Simulation summary

formula  space group  system  functional  remark  result
α-Al2O3  R-3c, No. 167  Zr(Al)-C(Al) pair  r²SCAN  C_Al–Zr_Al(-4) has rearranged away from the named sites; the host may rearrange around C_Al–Zr_Al(-4); the host may rearrange around C_Al(-3)  binding energy (C(Al)^-3 + Zr(Al)^-1 -> (C(Al)–Zr(Al))^-4, positive if bound) 4.13 eV
beta-Si3N4  P6_3/m, No. 176  O(N)-C(Si) pair  PBE0  C_Si–O_N(-7) can rearrange into a lower defect; the host may rearrange around C_Si–O_N(-7); C_Si–O_N(-7) may not be converged; some electrons of C_Si–O_N(-7) may be the host's own; C_Si(-4) can rearrange into a lower defect; some electrons of C_Si(-4) may be the host's own; C_Si(-4) may not be converged; the host may rearrange around O_N(-3); some electrons of O_N(-3) may be the host's own  binding energy (C(Si)^-4 + O(N)^-3 -> (C(Si)–O(N))^-7, positive if bound) 0.38 eV
beta-Ga2O3  C2/m  S on O's site next to Zr on Ga's site  PBE0  S_O–Zr_Ga(+5) may not be converged; the host may rearrange around S_O–Zr_Ga(+5); S_O(+4) may not be converged; the host may rearrange around S_O(+4)  binding energy (S(O)^+4 + Zr(Ga)^+1 -> (S(O)–Zr(Ga))^+5, positive if bound) -1.50 eV
HfZrO4  Pc, No. 7  V(O)-V(Hf) pair, modeled as an ordered alloy  PBE0  v_Hf–v_O(-6) may not be converged; v_Hf can rearrange into a lower defect  binding energy (V(Hf)^-4 + V(O)^-2 -> (V(Hf)–V(O))^-6, positive if bound) -0.44 eV